Calculated properties

γ-silver sulfide iodide by PBE -> unit cell volume (hexagonal axes) 361.4 Å³, number of atoms in the cell 15, volume per atom 24.09 Å³
Ni3Bi2S2 (space group F222) by r2SCAN -> unit-cell volume 1035 Å³, number of atoms in the cell 56, volume per atom 18.48 Å³
La7Sc (space group Fm-3m, cubic) by r2SCAN -> cell volume V (32 atoms) 1127 Å³, volume per atom 35.21 Å³
Ti3C2Si (space group P63/mmc) by r2SCAN -> cell volume (12 atoms) 144.5 Å³
As4S3Se3 (space group Cm) by MACE-MPA-0+D3(BJ) (machine-learned potential) -> unit cell volume 463.9 Å³, number of formula units Z 2
HfNb3O6 (space group R-3, rhombohedral) by PBEsol -> conventional cell volume (hexagonal axes) 824.5 Å³, number of formula units Z 6
GeOSe (space group P-4) by r2SCAN -> unit cell volume (Z = 4) 253.4 Å³
NbPdPtAl (space group P4mm) by r2SCAN -> unit-cell volume 60.60 Å³, number of atoms in the cell 4
ZnAl2Se2S2 (space group P-42m, tetragonal) by PBEsol (remark: doubtful) -> unit-cell volume (14 atoms) 303.9 Å³
Ba2TeI2 (space group R-3m) by optB88-vdW -> volume of the unit cell (hexagonal axes, 15 atoms) 724.9 Å³
GaAl3As2PSb (space group Cm, monoclinic) by optPBE-vdW -> volume of the conventional unit cell 394.0 Å³, number of atoms in the cell 16, volume per atom 24.62 Å³
CrZrTaC3 (space group Imm2, orthorhombic) by r2SCAN -> cell volume V (Z = 2) 135.2 Å³
Ca3PbSe4 (space group Pmmm, orthorhombic) by r2SCAN -> unit cell volume 217.0 Å³, number of atoms in the cell 8
Nb2MoAu2 (space group I4/mmm) by r2SCAN -> conventional cell volume (10 atoms) 171.4 Å³
Tl3CeBi3S8 (space group R-3m, rhombohedral) by r2SCAN+rVV10 -> conventional cell volume (hexagonal axes, Z = 3) 1272 Å³, volume per atom 28.27 Å³
ScInAlN3 (space group P3m1) by PET-OMAD-S (machine-learned potential) -> cell volume 63.95 Å³, number of formula units Z 1